First-principles data

PBEsol run on Ir5Ga3 (#65) finished: conventional cell volume (16 atoms) = 224.6 Å³, volume per atom = 14.04 Å³
PBEsol run on LiAl5S4Se4 (#111) finished: conventional cell volume = 312.0 Å³, number of formula units Z = 1
r2SCAN run on HfPd3 (#221) finished: conventional cell volume (Z = 1) = 63.08 Å³
PBEsol run on CoNi4 (#166) finished: conventional cell volume (hexagonal axes) = 155.7 Å³, number of atoms in the cell = 15
LDA run on SrAgPdSi2 (#119) finished: conventional cell volume (10 atoms) = 182.9 Å³
r2SCAN+D3(BJ)-ATM run on Lu2VAsO8 (I-4m2) finished: conventional cell volume (24 atoms) = 302.1 Å³
PBEsol run on NiCuAl2 (#123) finished: conventional cell volume = 48.99 Å³, number of formula units Z = 1
LDA run on ScPt5As (P4/mmm) finished: conventional cell volume (7 atoms) = 110.0 Å³
r2SCAN run on V14N15 (#187) finished: conventional cell volume (29 atoms) = 246.5 Å³
rVV10 run on NaLiTa2S4 (#164) finished: conventional cell volume (8 atoms) = 136.3 Å³
r2SCAN0 run on CsBa2SnS4Cl (#14) finished: conventional cell volume = 1124 Å³, number of atoms in the cell = 36
r2SCAN run on Se (#221) finished: conventional cell volume = 22.23 Å³, number of atoms in the cell = 1, volume per atom = 22.23 Å³
r2SCAN run on Au2In6Sn (P-3m1) finished: conventional cell volume = 465.2 Å³, number of formula units Z = 2, volume per atom = 25.84 Å³
PBEsol run on LaYSbN2 (#107) finished: conventional cell volume = 204.4 Å³, number of formula units Z = 2
HSE06 run on AgAlS2 (#156) finished: conventional cell volume = 73.55 Å³, number of atoms in the cell = 4, volume per atom = 18.39 Å³
r2SCAN run on Ti2Ta3Si3 (#193) finished: conventional cell volume (Z = 2) = 245.6 Å³
PBEsol run on NiSi2P3 (#44) finished: conventional cell volume (Z = 2) = 204.1 Å³
r2SCAN run on Zr2Co6C (Fm-3m) finished: conventional cell volume (36 atoms) = 418.3 Å³
MEAM (force field) run on CoNi2Al3 (#123) (remark: doubtful: it relaxed to a cell whose proportions differ from the given one's by over 8%) finished: conventional cell volume (Z = 1) = 71.25 Å³
r2SCAN+rVV10 run on Fr2TlAs (Amm2) finished: conventional cell volume = 354.9 Å³, number of formula units Z = 2
SCAN run on hexagonal NbB2 finished: conventional cell volume = 27.60 Å³, number of formula units Z = 1
r2SCAN+rVV10 run on Sm3AlO6 (#14) finished: conventional cell volume = 255.6 Å³, number of formula units Z = 2, volume per atom = 12.78 Å³
r2SCAN+rVV10 run on NbMoCo (#8) finished: conventional cell volume (Z = 8) = 349.1 Å³
PET-OMAD-S (machine-learned potential) run on Cd2Mg2STe3 (#25) finished: conventional cell volume (8 atoms) = 247.2 Å³
PBEsol run on Ti2HfSb (#123) finished: conventional cell volume = 74.37 Å³, number of atoms in the cell = 4
SevenNet-l3i5+D3(BJ) (machine-learned potential) run on BaSrHf2O6 (P4/mmm) finished: conventional cell volume = 142.9 Å³, number of formula units Z = 1
r2SCAN run on Ni4PdPt4 (I4/mmm) finished: conventional cell volume = 241.2 Å³, number of atoms in the cell = 18
GFN1-xTB (tight binding) run on B3N2As (#119) finished: conventional cell volume = 98.99 Å³, number of atoms in the cell = 12
r2SCAN run on CsCl-type CaTl finished: conventional cell volume (Z = 1) = 57.36 Å³
r2SCAN run on Sc2AsO2 (#139) finished: conventional cell volume (10 atoms) = 151.8 Å³, volume per atom = 15.18 Å³
r2SCAN run on MnP-type NiSi finished: conventional cell volume = 95.28 Å³, number of atoms in the cell = 8
r2SCAN run on Y2Rh2Sn (C2/c) finished: conventional cell volume (20 atoms) = 426.8 Å³